With r2SCAN+rVV10 shifted to the HSE06 gap, we obtain for monoclinic C₅H₃ClCuN₂O₂ (No. 7) a photon energy hν at the 1 per micron onset of direct absorption of 3.51 eV, a calculated offset of the absorption onset above the band gap of 0.06 eV, a photon energy hν at the 10 per micron onset of direct absorption of 4.36 eV, an α at 589 nm (direct transitions only) of 0.00 per μm and a theoretical maximum power conversion efficiency of a 0.5 μm thick solar cell from direct absorption of 0.6 %.
Calculations on triclinic AsBr₅Cl₆ (No. 2) with r2SCAN+rVV10 yield a conduction-band density-of-states effective mass of 2.5 m_0, a conduction band effective density of states N_c at room temperature of 9.7e+19 cm⁻³, a CB1–CB2 separation of 1.07 eV, an effective hole mass of 7.7 m_0, a hole density-of-states effective mass of 9.2 m_0 and a VB effective density of states at room temperature of 7e+20 cm⁻³.
With r2SCAN+rVV10, we obtain for RbGaPaCl6 (P-31c) a Pa local moment of 0.93 Bohr magnetons.
With r2SCAN, we obtain for tetragonal BaZnGa₃ (No. 107) an electronic DOS in a window of about ±0.2 eV centered on the Fermi energy of 0.369 states/eV per atom.
Calculations on trigonal Mg₂Ga₂SeS₄ (No. 164) with r2SCAN+rVV10 yield an elastic shear modulus of 26.6 GPa, an E-modulus of 66.9 GPa, a Poisson's ratio ν of 0.26, a theoretical density of 3.54 g/cm^3, a modulus of hydrostatic compression of 42.4 GPa and an elastic anisotropy (universal index) of 1.1.
Calculations on orthorhombic Rh₃AgCu₂Al₂ (No. 47) with r2SCAN yield a volume per atom of 13.4 A^3/atom.
With r2SCAN+rVV10, we obtain for PtPd2Au (P4/mmm) a volume per atom of 15.4 A^3/atom.
Calculations on monoclinic IrSiTe (No. 14) with r2SCAN+SOC (remark: The undoped crystal's own electrons and holes change the coefficient by 10 μV/K or more up to 10¹⁸ per cm³ at 900 K, and the second set's often at heavier doping and lower temperature too. Those values hang on the gap, and on giving electrons and holes the same relaxation time. r2SCAN usually makes a gap too narrow. HSE06 gives these bands a gap of 1.51 eV) yield a σ/τ (undoped, best-conducting axis, 600 K) of 0.00038 ×10¹⁸ per Ω m s, a σ/τ (undoped, best-conducting axis, 900 K) of 0.027 ×10¹⁸ per Ω m s, a σ_2/τ (undoped, 600 K) of 0.00021 ×10¹⁸ per Ω m s, a σ_2/τ (undoped, 900 K) of 0.017 ×10¹⁸ per Ω m s, a σ/τ (no doping, third principal direction, T = 600 K) of 0.00015 ×10¹⁸ per Ω m s and a σ/τ (no doping, third principal direction, T = 900 K) of 0.013 ×10¹⁸ per Ω m s.
Calculations on tetragonal Ca₃Cu (No. 123) with r2SCAN yield a Fermi-level density of states of 0.93 per eV per atom.
Calculations on hexagonal Sr₂ZnSeO₆ (No. 194) with r2SCAN yield a theoretical density of 5.29 g/cm^3, an energy relative to competing phases of 332 meV atom⁻¹ and a cohesive energy (E_coh) of 4.17 eV/atom.
With r2SCAN+SOC, we obtain for p-type conduction in tetragonal Li₄SrN₂ (No. 141) (remark: The undoped crystal's own electrons and holes change the coefficient by 10 μV/K or more up to 10¹⁸ per cm³ at 900 K, and the second set's often at heavier doping and lower temperature too. Those values hang on the gap, and on giving electrons and holes the same relaxation time. r2SCAN usually makes a gap too narrow. HSE06 gives these bands a gap of 1.83 eV) a Seebeck coefficient at 600 K and a carrier concentration of 1e+18 cm⁻³ of 779 μV/K, a Seebeck coefficient at 600 K and a carrier concentration of 1e+19 cm⁻³ of 580 μV/K, a Seebeck coefficient at 600 K and a carrier concentration of 1e+20 cm⁻³ of 383 μV/K and a Seebeck coefficient at 600 K and a carrier concentration of 1e+21 cm⁻³ of 192 μV/K.
When HfO2 (P21/c) is measured, the thermal conductivity is 1.14 W/(m K) (monoclinic). With r2SCAN, we obtain for baddeleyite-type HfO₂ a lowest zone-center optical phonon frequency (negative if imaginary) of 116.1 cm^-1, a directionally averaged lattice thermal conductivity κ_L at room temperature of 12.52 W/(m·K) and an isotopically pure lattice thermal conductivity κ_pure at room temperature, averaged over x, y and z of 12.56 W/(m·K).